DFT results

| Crystal | Symmetry | Functional | Mean Ta Bader volume [Å^3] | Mean Mn Bader volume [Å^3] | Mean Si Bader volume [Å^3] |
|---|---|---|---|---|---|
| Ta4Mn2Si5 | Ibam | DFT (r2SCAN) | 14.3 | 11.0 | 15.5 |